Li2TiGeO5 (P4/nmm) | r2SCAN+rVV10 | calculated E$_{gap}$ 4.12 eV